Calculated properties

monoclinic HfO2 (space group P21/c, monoclinic), complex of C incorporated on the O sublattice and the F interstitial
functional: HSE
remark: C_O–F_i(+1) can rearrange into a lower defect; C_O–F_i can rearrange into a lower defect; F_i can rearrange into a lower defect
binding energy (positive if they attract) (C_O(+2) + F_i(-1) → C_O–F_i(+1)): 2.25 eV